First-principles data

Compound & Symmetry & System & Method & Remark & Result \\
\hline
TiGa3 on Ga2AsP(001) & - & - & r2SCAN meta-GGA & - & interfacial energy 0.98 J m-2 \\
Cr3GaHfSe8 & R3m & 120° magnetic order & DFT (PBEsol) & - & theoretical E_gap 0.38 eV \\
Mg5Pd2Sn2 & Cmce & - & r2SCAN meta-GGA & - & average Bader volume per Mg atom 7.3 Å^3; average Bader volume per Pd atom 35.7 Å^3; average Bader volume per Sn atom 39.8 Å^3 \\
Hg2CrPaO6 & R-3 & - & r²SCAN+U & - & energy above the hull (EAH) 75 meV per atom; theoretical density 9.93 g/cm³; energy of formation including the spin-orbit interaction -2.106 eV/atom \\
CdZn2O3 & Cc & - & r²SCAN+rVV10 & - & enthalpy of formation -1.49 eV/atom \\
YGaI & P-3m1 & - & PBEsol+SOC & - & superconducting T_c for a Coulomb pseudopotential of 0.10 0.00 K; superconducting T_c for a Coulomb pseudopotential of 0.16 0.00 K \\
molybdenum phosphide contact on zinc oxide (0001) & - & - & r²SCAN with HSE06 band edges & this method failed its lab check & barrier height Φ_Bn 0.97 eV; barrier height Φ_Bp 1.53 eV \\
LaIrC2 & P4_1 & - & r2SCAN meta-GGA & - & volume per atom 15.3 A^3/atom \\